## Sn2SiSe4 [P2_1/c, monoclinic]
r2SCAN+rVV10 results
electron effective mass m*: 0.48 m0

## Mg14GaBi [Amm2, orthorhombic]
r2SCAN results
total DOS at the Fermi energy calculated with SOC: 0.34 per eV per atom

## BTe [Fmm2, orthorhombic]
TASK results
remark: doubtful
harmonic average of the effective mass of holes over crystal directions: 0.262 m0

## LaGa2Al [Cmcm]
r2SCAN results
electric field gradient Vzz at La: -2.13 ×10²¹ V/m²
electric field gradient asymmetry η at the lanthanum nucleus: 0.75
magnitude of the La quadrupole coupling constant: 10.6 MHz
maximum lanthanum nuclear quadrupole resonance (NQR) frequency: 2.14 MHz
electric field gradient Vzz at Ga: -1.65 ×10²¹ V/m²
electric field gradient asymmetry η at the gallium nucleus: 0.35

## RbHS3 [P2_1, monoclinic]
r2SCAN+rVV10 results
modulus of elasticity in shear: 6.3 GPa
Young's modulus: 16.7 GPa
Poisson's ratio: 0.33
D_calc: 2.51 g/cm^3
bulk modulus: 15.9 GPa
Ranganathan–Ostoja-Starzewski anisotropy index: 1.6

## LaAlO3(110) [Pm-3m]/Bi2MoO6(120) [Pca2_1] heterostructure
r2SCAN+rVV10 with HSE06 band edges results
band offset VBM(LaAlO3) − VBM(Bi2MoO6): -0.345 eV
band offset CBM(LaAlO3) − CBM(Bi2MoO6): 1.48 eV

## Sr2NiGa3 [Pmm2, orthorhombic]
r2SCAN results
imaginary dielectric function ε2 (interband only) at 0.5 eV: 55
imaginary dielectric function ε2 (interband only) at 0.75 eV: 34
imaginary dielectric function ε2 (interband only) at 1 eV: 33
imaginary dielectric function ε2 (interband only) at 1.25 eV: 15
imaginary dielectric function ε2 (interband only) at 1.5 eV: 12
imaginary dielectric function ε2 (interband only) at 2 eV: 11

## Li2Ga2STe3 [C2, monoclinic]
r2SCAN+D3(BJ)-ATM results
calculated band-gap energy: 2.2 eV

## Ba4Hf3O10 [I4/mmm, tetragonal]
HSE06 results
calculated minimum direct energy gap: 5.30 eV
calculated band-gap energy (incl. SOC): 5.16 eV
calculated lowest direct energy gap with spin–orbit effects: 5.21 eV

## Na3LiWO5 [P-1, triclinic]
r2SCAN results
one-dimensional r.m.s. amplitude of vibration of sodium atoms at 0 K: 0.061 Å
one-dimensional r.m.s. amplitude of vibration of lithium atoms at 0 K: 0.087 Å
one-dimensional r.m.s. amplitude of vibration of tungsten atoms at 0 K: 0.029 Å
one-dimensional r.m.s. amplitude of vibration of oxygen atoms at 0 K: 0.056 Å

## Hf3TaFe4 [P4/mmm, tetragonal]
r2SCAN results
E_f: -0.1 eV atom⁻¹

## Li4MgRh3O8 [R-3m, rhombohedral]
r2SCAN results
plasma energy ħω_p: 0.40 eV
rms band velocity at the Fermi level: 1.19 ×10⁵ m/s
ρ0λ product: 414 ×10⁻¹⁶ Ω m²
minimum plasma energy ħω_p: 0.03 eV
largest principal value of ωp: 0.49 eV
ρ × λ (best axis): 277 ×10⁻¹⁶ Ω m²